{"formula": "Ag2BiGeS4", "sg": "Pmn21", "xc": "r2SCAN+rVV10", "remark": "elastically unstable", "crystallographic density Dx [g/cc]": 5.60}